First-principles data

- orthorhombic La$_{2}$GdMg$_{3}$Rh$_{2}$Pt (space group No. 38): r2SCAN electric field gradient asymmetry η at the lanthanum nucleus 0.92, modulus of the lanthanum nuclear quadrupole coupling e²Qq/h 16.7 MHz, highest La NQR frequency 3.24 MHz, V$_{zz}$ at the Gd nucleus -3.53 ×10²¹ V/m²
- RhRuLaP2 (space group #119): r2SCAN electric field gradient asymmetry η at the rhodium nucleus 0.00, V$_{zz}$ at the P nucleus 1.29 ×10²¹ V/m², electric field gradient asymmetry η at the phosphorus nucleus 0.40
- trigonal YScC (space group No. 156): r2SCAN+rVV10 electric field gradient asymmetry η at the yttrium nucleus 0.00, electric field gradient asymmetry η at the scandium nucleus 0.00
- rhombohedral SnSb$_{6}$Te$_{10}$ (space group No. 166): r2SCAN+rVV10 electric field gradient asymmetry η at the tin nucleus 0.00
- ScMgSn2 (space group P4/mmm): r2SCAN electric field gradient asymmetry η at the tin nucleus 0.78
- trigonal LiSrNiF$_{6}$ (space group No. 163): r2SCAN+U electric field gradient asymmetry η at the nickel nucleus 0.00, modulus of the nickel nuclear quadrupole coupling e²Qq/h 65.6 MHz, highest Ni NQR frequency 32.8 MHz, V$_{zz}$ at the F nucleus 8.91 ×10²¹ V/m², electric field gradient asymmetry η at the fluorine nucleus 0.25
- tetragonal FePdPtAg (space group No. 99): r2SCAN electric field gradient asymmetry η at the silver nucleus 0.00
- rhombohedral ordered Cs$_{0.5}$Li$_{0.5}$BCl$_{4}$ (space group No. 148): r2SCAN+rVV10 electric field gradient asymmetry η at the boron nucleus 0.00, modulus of the boron nuclear quadrupole coupling e²Qq/h 0.079 MHz, highest B NQR frequency 0.039 MHz